1. Mg15PtHf16N32 (space group P-4m2): r²SCANh cell volume V (64 atoms) 718.1 Å³
2. kesterite-type Cu2GeTe4Zn: DFT (PBEsol) cell volume V (Z = 2) 426.0 Å³